Simulation summary

r2SCAN meta-GGA run on B3NPAs (Cm), (010) surface, 7.4 Å film finished: VBM depth below vacuum = 5.69 eV
r2SCAN+rVV10 run on Na2LiBiI6 (R3) finished: Vzz(Li) = 0.00 ×10²¹ V/m², Vzz(Bi) = -1.23 ×10²¹ V/m², electric field gradient asymmetry η at the bismuth nucleus = 0.00, modulus of the bismuth nuclear quadrupole coupling e²Qq/h = 12.5 MHz, maximum bismuth nuclear quadrupole resonance (NQR) frequency = 2.09 MHz
DD-RSH-CAM run on Li2O2 (P-62m), C on O's site, site 4h at 1/3 2/3 0.19 (remark: further charges may be stable) finished: trap level Et − Ev (0/2-) = 4.96 eV, trap depth Ec − Et (0/2-) = 2.34 eV
r2SCAN meta-GGA run on SrBi2O4 (I41, tetragonal) finished: largest component of the Pockels tensor = 7.05 pm/V, maximum n³r = 68.6 pm/V, max. EO figure of merit n³r/εr (εr parallel to the field) = 4.18 pm/V
r2SCAN meta-GGA run on Mg2Pd8As (Immm, orthorhombic) finished: bulk resistivity times mean free path along the axis where the product is largest = 19.6 ×10⁻¹⁶ Ω m²
r2SCAN+rVV10 run on AgF2 (Cmce, orthorhombic) finished: net magnetization = 0.00 μ_B/atom
r2SCAN meta-GGA run on AcCm3(PO4)4 (Cm) finished: Cm-site μ_spin magnitude (incl. SO coupling) = 6.31 μ_B, net spin magnetic moment including spin–orbit interaction = 6.84 μB per formula unit
r2SCAN+rVV10 run on MgTe (F-43m, cubic), H interstitial finished: H binding energy (one added atom) = -1.89 eV, relaxation volume Ω_rel of an interstitial hydrogen atom = 1.2 Å³, ΔM_tot of the cell on adding one H atom = 1 μ_B
r2SCAN+rVV10 run on C6H2N6O2 (P21/c, monoclinic) finished: bulk modulus K = 25 GPa
r2SCAN+rVV10 run on BaThBr6 (Pmma) finished: G-modulus = 11.7 GPa, Young's modulus = 30.9 GPa, Poisson's ratio = 0.33, D_calc = 5.68 g/cm^3, bulk modulus = 27.8 GPa, A^U = 2.2
r2SCAN meta-GGA run on BaSrRhO3 (C2/m, monoclinic), at 300 K (remark: metallic, and in good metals electrons carry most of the heat; the lattice part leaves out scattering by electrons, so may be too high) finished: lattice thermal conductivity κL = 5.2 W/(m·K), κ_lat without phonon-isotope scattering = 5.2 W/(m·K), lattice thermal conductivity of a polycrystal with 100 nm grains = 3.6 W/(m·K), phononic thermal diffusivity = 2.3 mm²/s, volumetric specific heat at constant volume = 2.23 MJ/(m³ K), heat-capacity-weighted phonon–phonon linewidth in per cent of frequency = 2.3
r2SCAN meta-GGA run on YCoP (I41md, tetragonal) finished: mean Bader effective charge QB of Y = 1.74 e, mean Bader effective charge QB of Co = -0.47 e, mean Bader effective charge QB of P = -1.27 e
r2SCAN meta-GGA run on La2Mn2Co15 (R-3m, rhombohedral) finished: bulk modulus K = 135 GPa
r2SCAN+rVV10 run on Bi2Se2S (Immm, orthorhombic) finished: Bi 6s orbital occupancy per atom = 2.0, centre of gravity of the occupied Bi 6s states with respect to the top of the valence band = -10.32 eV, Bi 6p orbital occupancy per atom = 2.2, Se 4p orbital occupancy per atom = 4.5, centre of gravity of the occupied Se 4p states with respect to the top of the valence band = -2.22 eV, S 3p orbital occupancy per atom = 4.7
HSE06 hybrid DFT run on CsSn2(AsO4)3 (R-3c) finished: calculated energy gap = 4.23 eV
r2SCAN meta-GGA run on Cu7Ag (Fmmm, orthorhombic) finished: plasma frequency ωp = 8.67 eV, RMS Fermi velocity = 11.2 ×10⁵ m/s, electrical resistivity times electron MFP = 7.46 ×10⁻¹⁶ Ω m², ħω_p,min = 8.39 eV, maximum plasma frequency = 8.85 eV, figure of merit ρλ along the optimal transport axis = 7.14 ×10⁻¹⁶ Ω m²